First-principles data

crystal & space group & functional & calculated onset above band gap [eV] & onset of direct absorption at 10 per μm [eV] & efficiency of an ideal solar cell 0.5 μm thick by direct absorption [%] \\
\hline
Fe$_{3}$LiO$_{4}$ & No. 2 & r2SCAN+U shifted to the HSE06 gap & 0.03 & 1.45 & 32.2 \\